DFT results

At the r2SCAN level, Nb2MnCo9 (space group P4/mmm) shows a field gradient Vzz (Nb) of -0.97 ×10²¹ V/m², a field gradient's asymmetry (Nb) of 0.00, a quadrupole coupling size (Nb) of 7.47 MHz, a highest NQR line (Nb) of 1.25 MHz, a field gradient Vzz (Mn) of 0.64 ×10²¹ V/m² and a field gradient's asymmetry (Mn) of 0.00.